Within GGA-PBEsol, tetragonal InN5Sc4 (space group I4/m, #87) is found to have a cell volume V (20 atoms) of 229.5 Å³ and a volume per atom of 11.47 Å³. Within PET-OMAD-S (machine-learned potential), hexagonal GePdTa (space group P-62m, #189) is found to have a cell volume (9 atoms) of 139.5 Å³ and a volume per atom of 15.49 Å³. GdCo2IrPt2 (space group Imma) was studied in GGA-PBEsol, where its cell volume V (Z = 4) equals 378.7 Å³ and its volume per atom equals 15.78 Å³. orthorhombic FeMn2Os5 (space group Amm2, #38) was studied in r²SCAN, where its unit-cell volume equals 214.1 Å³ and its number of atoms in the cell equals 16. HfSi2N4 (space group I-42d) was studied in SevenNet-0 (machine-learned potential), where its volume of the unit cell (Z = 4) equals 297.5 Å³. ZrCo2 (space group Fd-3m) was studied in revTPSS, where its unit cell volume (Z = 8) equals 316.4 Å³. fluorite CdF2 was studied in PET-MAD-S 1.6 (machine-learned potential), where its unit cell volume (Z = 4) equals 155.9 Å³. chalcopyrite MgSb2Sn was studied in PET-OMAD-S (machine-learned potential), where its unit-cell volume (16 atoms) equals 549.2 Å³. rhombohedral AsIn5P3Sb (space group R3m, #160) was studied in r²SCAN, where its unit cell volume (hexagonal axes) equals 841.6 Å³, its number of formula units Z equals 3 and its volume per atom equals 28.05 Å³. Within r²SCAN, trigonal CdMg5O6 (space group P-3m1, #164) is found to have a unit cell volume (Z = 1) of 119.0 Å³. tetragonal IrW (space group P4/mmm, #123) was studied in GGA-PBE, where its unit-cell volume (2 atoms) equals 30.30 Å³ and its volume per atom equals 15.15 Å³. Within rev-vdW-DF2, tetragonal FeNiP (space group P4/nmm, #129) is found to have a unit cell volume of 67.77 Å³ and a number of formula units Z of 2. Within PET-OMat-S (machine-learned potential), trigonal N2RuZr (space group P-3m1, #164) is found to have a volume of the conventional unit cell of 45.26 Å³ and a number of formula units Z of 1. HfTi4N5 (space group I4/m) was studied in GFN1-xTB (tight binding), where its unit cell volume (20 atoms) equals 186.1 Å³ and its volume per atom equals 9.304 Å³. Within MACE-MPA-0 (machine-learned potential), orthorhombic AgCuPt4Ti4 (space group Pmm2, #25) is found to have a unit cell volume (Z = 1) of 155.7 Å³. monoclinic Au2BiInSn (space group C2/m, #12) was studied in GGA-PBEsol, where its volume of the unit cell equals 492.3 Å³ and its number of formula units Z equals 4. tetragonal Cu4In2La (space group I4/mmm, #139) was studied in PET-MAD-S 1.6 (machine-learned potential), where its conventional cell volume equals 247.2 Å³ and its number of atoms in the cell equals 14. Within r2SCAN+rVV10, tetragonal HgSb2 (space group I4122, #98) is found to have a volume of the conventional unit cell (Z = 4) of 378.6 Å³. Within HISS, rhombohedral AlGa4N3Sb2 (space group R3m, #160) is found to have a volume of the unit cell (hexagonal axes, 30 atoms) of 494.7 Å³. Within r²SCAN, orthorhombic AlScSi (space group Pnma, #62) is found to have a cell volume (Z = 4) of 204.1 Å³. L21 AlNbNi2 was studied in AM05, where its volume of the conventional unit cell equals 207.7 Å³ and its number of atoms in the cell equals 16. Within SevenNet-l3i5+D3(BJ) (machine-learned potential), orthorhombic AsInO4 (space group C2221, #20) is found to have a unit-cell volume of 364.3 Å³, a number of formula units Z of 4 and a volume per atom of 15.18 Å³. fcc Ir was studied in GGA-PBEsol, where its volume of the unit cell equals 56.18 Å³ and its number of atoms in the cell equals 4. monoclinic AgCl5Cs6 (space group C2/m, #12) was studied in r2SCAN+rVV10, where its conventional cell volume (24 atoms) equals 1030 Å³.